compound; space group; method; cell volume (8 atoms) [Å³]
Cs3AuF4; #221; DFT-r2SCAN; 193.7